{"compound": "AuHf3N2", "space_group": "Cmcm, No. 63", "method": "r2SCAN meta-GGA", "cell volume V (Z = 4) [Å³]": 340.8, "volume per atom [Å³]": 14.20}
{"compound": "TaNb2VO10", "space_group": "Pm, No. 6", "method": "PET-MAD-S 1.6 (machine-learned potential)", "cell volume V [Å³]": 188.7, "number of formula units Z": 1, "volume per atom [Å³]": 13.48}
{"compound": "TiTaWCo9", "space_group": "P3m1", "method": "DFT (PBEsol)", "cell volume V (12 atoms) [Å³]": 134.5}
{"compound": "Ba2IrCu", "space_group": "R3m", "method": "SevenNet-0 (machine-learned potential)", "cell volume V (hexagonal axes, 12 atoms) [Å³]": 436.2, "volume per atom [Å³]": 36.35}
{"compound": "Cu4InGaAl2S8", "space_group": "Amm2", "method": "r2SCAN meta-GGA", "cell volume V [Å³]": 609.3, "number of formula units Z": 2, "volume per atom [Å³]": 19.04}
{"compound": "SnGeS2Se2", "space_group": "C2/m", "method": "PET-MAD-S 1.6+D3(BJ) (machine-learned potential)", "cell volume V [Å³]": 278.7, "number of atoms in the cell": 12}
{"compound": "Pt8PSe7", "space_group": "R3m, No. 160", "method": "r2SCAN meta-GGA", "cell volume V (hexagonal axes, Z = 3) [Å³]": 974.4}
{"compound": "hexagonal lanthanum bromide", "method": "HSE06+D3", "cell volume V [Å³]": 238.2, "number of formula units Z": 2}
{"compound": "NaTlSe2", "space_group": "P-6m2", "method": "SCAN", "cell volume V [Å³]": 115.6, "number of formula units Z": 1, "volume per atom [Å³]": 28.90}
{"compound": "La2CoIrGe2", "space_group": "P-4m2", "method": "r2SCAN meta-GGA", "cell volume V (Z = 1) [Å³]": 130.1, "volume per atom [Å³]": 21.68}
{"compound": "AlInGa2Sb4", "space_group": "P222, No. 16", "method": "PET-OMat-S (machine-learned potential)", "cell volume V [Å³]": 201.9, "number of formula units Z": 1}
{"compound": "LiMo2O4", "space_group": "C2/c", "method": "r²SCAN+U", "cell volume V [Å³]": 333.2, "number of formula units Z": 4}
{"compound": "LiSc2NbO6", "space_group": "R3, No. 146", "method": "PBEsol0+SOC", "cell volume V (hexagonal axes) [Å³]": 337.4, "number of formula units Z": 3}
{"compound": "NiAu3", "space_group": "P4/mmm", "method": "r2SCAN meta-GGA", "cell volume V [Å³]": 62.88, "number of atoms in the cell": 4}
{"compound": "CrSn2", "space_group": "P6222", "method": "HSE06 hybrid DFT", "remark": "not the ground state", "cell volume V [Å³]": 208.2, "number of formula units Z": 3}
{"compound": "LaHfNO2", "space_group": "I2_12_12_1, No. 24", "method": "SevenNet-l3i5 (machine-learned potential)", "cell volume V [Å³]": 281.3, "number of atoms in the cell": 20, "volume per atom [Å³]": 14.07}
{"compound": "BaAlSiO4F", "space_group": "P2_1/c, No. 14", "method": "r2SCAN meta-GGA", "cell volume V [Å³]": 480.3, "number of formula units Z": 4}
{"compound": "Au3Cu", "space_group": "Cmmm, No. 65", "method": "MACE-MPA-0 (machine-learned potential)", "cell volume V (Z = 2) [Å³]": 134.5, "volume per atom [Å³]": 16.81}
{"compound": "LiSr3Rh", "space_group": "P63/mmc", "method": "r²SCAN+rVV10", "cell volume V [Å³]": 383.6, "number of formula units Z": 2}
{"compound": "In2O(PO4)", "space_group": "P-1, No. 2", "method": "r2SCAN meta-GGA", "cell volume V (Z = 2) [Å³]": 200.6}
{"compound": "TiTaCr4", "space_group": "F-43m, No. 216", "method": "SOGGA", "cell volume V [Å³]": 314.8, "number of formula units Z": 4}
{"compound": "YNi2Ge2", "space_group": "P4/nmm, No. 129", "method": "DFT (PBEsol)", "cell volume V (10 atoms) [Å³]": 154.8}
{"compound": "CsCuScF6", "space_group": "Imma, No. 74", "method": "r²SCAN+U", "cell volume V [Å³]": 596.9, "number of formula units Z": 4}
{"compound": "CrMnB4", "space_group": "Pmmm, No. 47", "method": "DFT (PBE)", "remark": "not the ground state; doubtful", "cell volume V [Å³]": 45.83, "number of atoms in the cell": 6}